| formula | space group | theory | result |
|---|---|---|---|
| Sn4In5Mg | P4/mmm | r²SCAN | energy above hull (E_hull) 124 meV atom⁻¹; cohesive energy of the solid 2.59 eV atom⁻¹; density of states at the Fermi energy 0.48 per eV per atom; unrenormalised electronic heat capacity coefficient 11.3 mJ/(mol K²); density ρ 6.79 g cm⁻³; formation energy E_f calculated with spin–orbit coupling (SOC) 0.085 eV atom⁻¹ |
| Ga3PdBa4 | Pmm2 | r²SCAN | energy above hull (E_hull) 37 meV atom⁻¹; cohesive energy of the solid 3.08 eV atom⁻¹; density of states at the Fermi energy 0.96 per eV per atom; unrenormalised electronic heat capacity coefficient 18.16 mJ/(mol K²); density ρ 5.28 g cm⁻³ |